Calculated properties

hexagonal RuBC (space group P-6m2, no. 187)
functional: RPBE
remark: not the ground state
magnetic moment per formula unit: 1.00 μB

monoclinic Sr₈Ir₂In (space group C2/m, no. 12)
functional: r²SCAN
magnetic moment per formula unit: 0.75 μB

Dy3AlS6 (space group Cmc21)
functional: HSE06+D3
remark: 4f moments left out
magnetic moment per formula unit: 0.00 μB

W15Te6Se10S14 (space group P-6)
functional: r²SCAN+rVV10
magnetic moment per formula unit: 0.00 μB

tetragonal W₇Tc₅Zn₂Si₂₂ (space group P4/mmm, no. 123)
functional: r²SCAN
magnetic moment per formula unit: 0.00 μB

monoclinic W₂ReSi₆ (space group C2/m, no. 12)
functional: r²SCAN
magnetic moment per formula unit: 0.00 μB

tetragonal TaMn₂Ga (space group P4/mmm, no. 123)
functional: r²SCAN+rVV10
magnetic moment per formula unit: 3.00 μB

hexagonal Ti₂Co₁₂P₇ (space group P-6, no. 174)
functional: PBE
magnetic moment per formula unit: 5.65 μB

monoclinic K₄V₅O₁₄ (space group C2, no. 5)
functional: r²SCAN+rVV10
remark: the magnetic order is undecided
magnetic moment per formula unit: 1.00 μB

orthorhombic Cs₂HgSn (space group Cmcm, no. 63)
functional: r²SCAN
magnetic moment per formula unit: 0.00 μB

tetragonal CdCrRh₄Ga₂ (space group P4/mmm, no. 123)
functional: HSE06
magnetic moment per formula unit: 0.00 μB

orthorhombic LiIO₄ (space group Cmmm, no. 65)
functional: r²SCAN
magnetic moment per formula unit: 0.00 μB

cubic BaAuGa (space group P2₁3, no. 198)
functional: r²SCAN
magnetic moment per formula unit: 0.00 μB

monoclinic Cu(SO₄)₂ (space group C2/m, no. 12)
functional: r²SCAN+rVV10
magnetic moment per formula unit: 0.00 μB

monoclinic CoBa₂I₆ (space group C2/m, no. 12)
functional: M08-SO
remark: another spin order may be lower
magnetic moment per formula unit: 3.00 μB

tetragonal EuPtGe₃ (space group I4mm, no. 107)
functional: LDA (VWN)
remark: other calculations of this phase find no net moment
magnetic moment per formula unit: 6.80 μB

tetragonal Mn₂Ni₅Ga (space group I4/mmm, no. 139)
functional: r²SCAN
magnetic moment per formula unit: 0.00 μB

orthorhombic NdZr₃Ta₂ (space group Pmm2, no. 25)
functional: r²SCAN
remark: 4f moments left out
magnetic moment per formula unit: 0.00 μB

monoclinic GaAlO3 (space group C2/m)
functional: r²SCAN
magnetic moment per formula unit: 0.00 μB

tetragonal SrC₂ (space group I4/mmm, no. 139)
functional: PBE
magnetic moment per formula unit: 0.00 μB

trigonal NiTeSe (space group P-3m1, no. 164)
functional: r²SCAN
magnetic moment per formula unit: 0.00 μB

tetragonal LiCoNi₂N (space group P4/mmm, no. 123)
functional: r²SCAN
magnetic moment per formula unit: 2.43 μB

La2CuSnO6 (space group R-3)
functional: PBE
remark: another spin order may be lower
magnetic moment per formula unit: 1.0 μB

tetragonal ZnAl₂ (space group P4/nmm, no. 129)
functional: r²SCAN+rVV10
magnetic moment per formula unit: 0.00 μB

VPdZn6 (space group P4/mmm)
functional: PBEsol
magnetic moment per formula unit: 0.00 μB

tetragonal Sc₂RuTe₂ (space group I-42d, no. 122)
functional: r²SCAN
magnetic moment per formula unit: 0.00 μB

monoclinic FeTaO₄ (space group C2/m, no. 12)
functional: r²SCAN+U
magnetic moment per formula unit: 0.00 μB

hexagonal ScNi₆Zn (space group P-6m2, no. 187)
functional: HISS
remark: another spin order may be lower
magnetic moment per formula unit: 4.00 μB

rhombohedral Ra₂BiTaO₆ (space group R-3m, no. 166)
functional: HSE06
magnetic moment per formula unit: 0.00 μB

Si3BP5 (space group P-4)
functional: r²SCAN+rVV10
magnetic moment per formula unit: 0.00 μB

Ac2MgVO6 (space group R-3)
functional: r²SCAN+U
magnetic moment per formula unit: 1.0 μB

La4B6O15 (space group C2/c)
functional: r²SCAN
magnetic moment per formula unit: 0.00 μB